Simulation summary

We ran DFT (r2SCAN) on Y2Cu2Al [Immm] and found that its ε2^inter(0.5 eV) is 66, its ε2^inter(0.75 eV) is 46, its ε2^inter(1 eV) is 41, its ε2^inter(1.25 eV) is 35, its ε2^inter(1.5 eV) is 26 and its ε2^inter(2 eV) is 12.
We ran DFT (r2SCAN) on Ca2PdSn [Amm2] and found that its ε2^inter(0.5 eV) is 28, its ε2^inter(0.75 eV) is 14, its ε2^inter(1 eV) is 12, its ε2^inter(1.25 eV) is 14, its ε2^inter(1.5 eV) is 21 and its ε2^inter(2 eV) is 11.
We ran r2SCAN+rVV10 on Cs2HgCl [Cmcm] and found that its ε2^inter(0.5 eV) is 2.5, its ε2^inter(0.75 eV) is 2.6, its ε2^inter(1 eV) is 3.9, its ε2^inter(1.25 eV) is 3.0, its ε2^inter(1.5 eV) is 3.6 and its ε2^inter(2 eV) is 2.5.
When Sc2IrSi [Amm2] is calculated with DFT (r2SCAN), the ε2^inter(3 eV) is 11 and the ε2^inter(5 eV) is 6.5.
We ran DFT (r2SCAN) on ScW6Mo5 [Immm] and found that its ε2^inter(3 eV) is 22 and its ε2^inter(5 eV) is 21.
When Ag2CuSbSe4 [I-42m] is calculated with r2SCAN+rVV10, the ε2^inter(0.5 eV) is 20, the ε2^inter(0.75 eV) is 12, the ε2^inter(1 eV) is 10, the ε2^inter(1.25 eV) is 9.0, the ε2^inter(1.5 eV) is 5.9 and the ε2^inter(2 eV) is 3.7.
When NiPdCuSn [I-4m2] is calculated with DFT (r2SCAN), the ε2^inter(0.5 eV) is 26, the ε2^inter(0.75 eV) is 18, the ε2^inter(1 eV) is 14, the ε2^inter(1.25 eV) is 14, the ε2^inter(1.5 eV) is 16 and the ε2^inter(2 eV) is 13.
We ran DFT (r2SCAN) on Mg4CuAu3 [R-3m] and found that its ε2^inter(3 eV) is 3.3 and its ε2^inter(5 eV) is 2.9.
We ran DFT (r2SCAN) on Ti3Ir2Zn3 [P-62m] and found that its ε2^inter(0.5 eV) is 84, its ε2^inter(0.75 eV) is 62, its ε2^inter(1 eV) is 42, its ε2^inter(1.25 eV) is 31, its ε2^inter(1.5 eV) is 30 and its ε2^inter(2 eV) is 26.
We ran DFT (r2SCAN) on Nd2ScSi2 [P4/mbm] and found that its ε2^inter(3 eV) is 10 and its ε2^inter(5 eV) is 11.
We ran DFT (r2SCAN) on InGa3Sn3 [R-3] and found that its ε2^inter(3 eV) is 10 and its ε2^inter(5 eV) is 2.1.
When NbRhIrZn [F-43m] is calculated with DFT (r2SCAN), the ε2^inter(3 eV) is 33 and the ε2^inter(5 eV) is 12.
We ran DFT (r2SCAN) on Ca2RhAu3Ga4 [P-4m2] and found that its ε2^inter(0.5 eV) is 63, its ε2^inter(0.75 eV) is 54, its ε2^inter(1 eV) is 53, its ε2^inter(1.25 eV) is 33, its ε2^inter(1.5 eV) is 26 and its ε2^inter(2 eV) is 17.
When YAg7Al5 [Imm2] is calculated with DFT (r2SCAN), the ε2^inter(0.5 eV) is 68, the ε2^inter(0.75 eV) is 64, the ε2^inter(1 eV) is 54, the ε2^inter(1.25 eV) is 40, the ε2^inter(1.5 eV) is 28 and the ε2^inter(2 eV) is 23.
When Co2Ni2Pt [C2/m] is calculated with DFT (r2SCAN), the ε2^inter(3 eV) is 14 and the ε2^inter(5 eV) is 5.6.
We ran DFT (r2SCAN) on Mg5Pt6Au [Immm] and found that its ε2^inter(0.5 eV) is 81, its ε2^inter(0.75 eV) is 36, its ε2^inter(1 eV) is 20, its ε2^inter(1.25 eV) is 16, its ε2^inter(1.5 eV) is 16 and its ε2^inter(2 eV) is 17.
We ran DFT (r2SCAN) on Hf4NiAs [I422] and found that its ε2^inter(3 eV) is 14 and its ε2^inter(5 eV) is 8.8.
We ran DFT (r2SCAN) on MgPdSi2 [P21/m] and found that its ε2^inter(3 eV) is 19 and its ε2^inter(5 eV) is 7.7.
We ran DFT (r2SCAN) on BaLaPt8B2 [P6/mmm] and found that its ε2^inter(3 eV) is 16 and its ε2^inter(5 eV) is 7.0.
When Sr2PdAu4Ga3 [P-4m2] is calculated with DFT (r2SCAN), the ε2^inter(3 eV) is 6.1 and the ε2^inter(5 eV) is 5.4.
We ran DFT (r2SCAN) on ScCu4Ga2 [R-3m] and found that its ε2^inter(0.5 eV) is 107, its ε2^inter(0.75 eV) is 64, its ε2^inter(1 eV) is 42, its ε2^inter(1.25 eV) is 31, its ε2^inter(1.5 eV) is 16 and its ε2^inter(2 eV) is 7.9.
We ran DFT (r2SCAN) on La4IrPt2 [C2/m] and found that its ε2^inter(3 eV) is 11 and its ε2^inter(5 eV) is 8.9.
When Sc4Mg5Zr [P4/mmm] is calculated with DFT (r2SCAN), the ε2^inter(3 eV) is 7.7 and the ε2^inter(5 eV) is 7.4.
We ran DFT (r2SCAN) on Sr4GeP [P4/mmm] and found that its ε2^inter(3 eV) is 9.1 and its ε2^inter(5 eV) is 6.0.
We ran DFT (r2SCAN) on Zr2PdC [Cmcm] and found that its ε2^inter(3 eV) is 13 and its ε2^inter(5 eV) is 10.
When ScZrGa6 [P4/mmm] is calculated with DFT (r2SCAN), the ε2^inter(0.5 eV) is 117, the ε2^inter(0.75 eV) is 44, the ε2^inter(1 eV) is 26, the ε2^inter(1.25 eV) is 22, the ε2^inter(1.5 eV) is 22 and the ε2^inter(2 eV) is 28.
When Ta4Mo3 [C2/m] is calculated with DFT (r2SCAN), the ε2^inter(3 eV) is 21 and the ε2^inter(5 eV) is 19.
When Li3PrSb2 [P-3m1] is calculated with DFT (r2SCAN), the ε2^inter(3 eV) is 11 and the ε2^inter(5 eV) is 10.
When Ca2AuSb [Amm2] is calculated with r2SCAN+rVV10, the ε2^inter(3 eV) is 11 and the ε2^inter(5 eV) is 7.1.
When LiMgPdSb [F-43m] is calculated with DFT (r2SCAN), the ε2^inter(3 eV) is 25 and the ε2^inter(5 eV) is 7.8.
When Mg5Pt4Au [P4/mmm] is calculated with DFT (r2SCAN), the ε2^inter(3 eV) is 8.2 and the ε2^inter(5 eV) is 4.3.
We ran DFT (r2SCAN) on CaAuGe [Pnma] and found that its ε2^inter(3 eV) is 16 and its ε2^inter(5 eV) is 6.4.